Simulation summary

Zr3NiIr2Zn3 (space group P-62m) by r²SCAN → DOS(EF) (with SOC) 0.59 per eV per atom, SOC-corrected cohesive energy 4.93 eV atom⁻¹
Ag1 O4 Pd1 Rh1 (space group Imma, No. 74) by r²SCAN → shortest Pd–O bond length 2.03 angstrom, shortest Rh–O bond length 2.04 angstrom, shortest Ag–O bond length 2.22 angstrom
Al1 Ga1 Ir1 Ni1 (space group P4mm, No. 99), 193Ir Mössbauer spectroscopy by r²SCAN → isomeric shift of iridium referred to Ir metal -0.58 mm/s
Ba6 P1 Pt2 (space group C2/m, No. 12) by r2SCAN+rVV10 → shear modulus μ 6.2 GPa, Young's modulus (Y) 16.3 GPa, Poisson ratio (ν) 0.32, mass density 4.96 g/cc, K 14.3 GPa, universal anisotropy index A^U 2.8